DFT results

| Formula | Symmetry | Theory | Result |
|---|---|---|---|
| Ba2YTi3O8 | P4/mmm | MACE-MPA-0 (machine-learned potential) | unit cell volume 185.8 Å³; number of formula units Z 1 |
| GeIn$_{2}$S$_{2}$Te$_{2}$ | No. 44 | MACE-MPA-0 (machine-learned potential) | unit cell volume (14 atoms) 377.9 Å³ |